Calculated properties

Ta2Ni3Pt4 [C2/m] by r2SCAN → CIELAB lightness 79, a* 0.00, CIELAB yellow-blue coordinate b* -1, CIELAB chroma C* 1
Sc2Rh3In [No. 123] by r2SCAN → CIELAB lightness 72, a* 3, CIELAB yellow-blue coordinate b* 12, CIELAB chroma C* 12
Sr2Au3Ga [No. 69] by r2SCAN → CIELAB lightness 79, a* -1, CIELAB yellow-blue coordinate b* 0.00, CIELAB chroma C* 1
NaCuScTe3 [No. 11] by r2SCAN+rVV10 → CIELAB lightness 60, a* 4, CIELAB yellow-blue coordinate b* 4, CIELAB chroma C* 6